Calculations on Ni(001) on Sr-ended SrHfO3(101) (orthorhombic perovskite structure) with r²SCAN+rVV10 yield an interfacial separation of 2.25 angstrom. With r²SCAN+rVV10, we obtain for antimony(0001)/lithium tantalate (11−20) an interfacial separation of 2.49 angstrom. With r²SCAN+rVV10, we obtain for titanium(0001)/zirconium silicate (101) an interfacial separation of 1.90 angstrom. Calculations on AgMg(110)/gallium nitride (10−10) with r²SCAN+rVV10 yield an interfacial separation of 2.18 angstrom. With r²SCAN+rVV10, we obtain for Ir(001) on InTaO4(010) (wolframite structure) an interfacial separation of 2.00 angstrom. With r²SCAN+rVV10, we obtain for scandium trialuminide (111)/calcium fluoride (111) an interfacial separation of 2.15 angstrom. With r²SCAN+rVV10, we obtain for molybdenum(110)/tantalum pentoxide (100) an interfacial separation of 1.74 angstrom. Calculations on rhodium(001)/corundum-structured indium oxide (01−12) with r²SCAN+rVV10 yield an interfacial separation of 1.77 angstrom. With r²SCAN+rVV10, we obtain for copper(001)/zinc fluoride (100) an interfacial separation of 1.86 angstrom. Calculations on chromium(110)/zinc fluoride (110) with r²SCAN+rVV10 yield an interfacial separation of 1.56 angstrom. With r²SCAN+rVV10, we obtain for CuZn(110)/hafnium silicate (100) an interfacial separation of 1.90 angstrom. With r²SCAN+rVV10, we obtain for tantalum(110)/brookite-structured titanium dioxide (001) an interfacial separation of 1.57 angstrom.